DFT results

HSE06 hybrid DFT gives P2TeO6F2 [P-3, trigonal] a calculated Eg (monolayer) of 5.26 eV.